formula	space group	theory	result
Sr2RuZn6	P-3m1	r2SCAN	imaginary part of the interband dielectric function at 0.5 eV 89; imaginary part of the interband dielectric function at 0.75 eV 66; imaginary part of the interband dielectric function at 1 eV 34; imaginary part of the interband dielectric function at 1.25 eV 28; imaginary part of the interband dielectric function at 1.5 eV 26; imaginary part of the interband dielectric function at 2 eV 19
rhombohedral AlAu₂La	#166	r2SCAN	imaginary part of the interband dielectric function at 3 eV 8.3; imaginary part of the interband dielectric function at 5 eV 7.0
rhombohedral Bi₃In₄	#148	r2SCAN+rVV10	imaginary part of the interband dielectric function at 0.5 eV 124; imaginary part of the interband dielectric function at 0.75 eV 96; imaginary part of the interband dielectric function at 1 eV 67; imaginary part of the interband dielectric function at 1.25 eV 54; imaginary part of the interband dielectric function at 1.5 eV 44; imaginary part of the interband dielectric function at 2 eV 31
orthorhombic GeInPt₄Sc₂	#38	r2SCAN	imaginary part of the interband dielectric function at 0.5 eV 40; imaginary part of the interband dielectric function at 0.75 eV 26; imaginary part of the interband dielectric function at 1 eV 27; imaginary part of the interband dielectric function at 1.25 eV 30; imaginary part of the interband dielectric function at 1.5 eV 28; imaginary part of the interband dielectric function at 2 eV 18
hexagonal Ag₆Ga₃La₂	#189	r2SCAN	imaginary part of the interband dielectric function at 3 eV 7.1; imaginary part of the interband dielectric function at 5 eV 7.0
orthorhombic CaIn₅Pd₃	#63	r2SCAN	imaginary part of the interband dielectric function at 3 eV 9.4; imaginary part of the interband dielectric function at 5 eV 4.7
tetragonal RhRuY₂	#123	r2SCAN	imaginary part of the interband dielectric function at 0.5 eV 45; imaginary part of the interband dielectric function at 0.75 eV 36; imaginary part of the interband dielectric function at 1 eV 26; imaginary part of the interband dielectric function at 1.25 eV 16; imaginary part of the interband dielectric function at 1.5 eV 13; imaginary part of the interband dielectric function at 2 eV 10
hexagonal Ac₂INi₂	#187	r2SCAN+rVV10	imaginary part of the interband dielectric function at 3 eV 9.9; imaginary part of the interband dielectric function at 5 eV 6.1
cubic Cu₂ZnZr₃	#227	r2SCAN	imaginary part of the interband dielectric function at 0.5 eV 90; imaginary part of the interband dielectric function at 0.75 eV 68; imaginary part of the interband dielectric function at 1 eV 49; imaginary part of the interband dielectric function at 1.25 eV 41; imaginary part of the interband dielectric function at 1.5 eV 32; imaginary part of the interband dielectric function at 2 eV 24
Ba2PtBi5	I4mm	r2SCAN+rVV10	imaginary part of the interband dielectric function at 3 eV 8.7; imaginary part of the interband dielectric function at 5 eV 5.7
ZrTiSi2	P21/m	r2SCAN	imaginary part of the interband dielectric function at 0.5 eV 67; imaginary part of the interband dielectric function at 0.75 eV 47; imaginary part of the interband dielectric function at 1 eV 40; imaginary part of the interband dielectric function at 1.25 eV 30; imaginary part of the interband dielectric function at 1.5 eV 25; imaginary part of the interband dielectric function at 2 eV 18
rhombohedral GaPd₄Sc₂Sn	#166	r2SCAN	imaginary part of the interband dielectric function at 3 eV 10; imaginary part of the interband dielectric function at 5 eV 12
orthorhombic Si₂Y₃	#71	r2SCAN	imaginary part of the interband dielectric function at 3 eV 12; imaginary part of the interband dielectric function at 5 eV 7.5
cubic CoInNbRh	#216	r2SCAN	imaginary part of the interband dielectric function at 0.5 eV 0.12; imaginary part of the interband dielectric function at 0.75 eV 3.6; imaginary part of the interband dielectric function at 1 eV 21; imaginary part of the interband dielectric function at 1.25 eV 26; imaginary part of the interband dielectric function at 1.5 eV 25; imaginary part of the interband dielectric function at 2 eV 33
Au8Zn2Sb	C2/m	r2SCAN	imaginary part of the interband dielectric function at 0.5 eV 131; imaginary part of the interband dielectric function at 0.75 eV 77; imaginary part of the interband dielectric function at 1 eV 51; imaginary part of the interband dielectric function at 1.25 eV 41; imaginary part of the interband dielectric function at 1.5 eV 29; imaginary part of the interband dielectric function at 2 eV 18
monoclinic Ca₂Ga₂Ni	#12	r2SCAN	imaginary part of the interband dielectric function at 0.5 eV 70; imaginary part of the interband dielectric function at 0.75 eV 41; imaginary part of the interband dielectric function at 1 eV 28; imaginary part of the interband dielectric function at 1.25 eV 21; imaginary part of the interband dielectric function at 1.5 eV 18; imaginary part of the interband dielectric function at 2 eV 16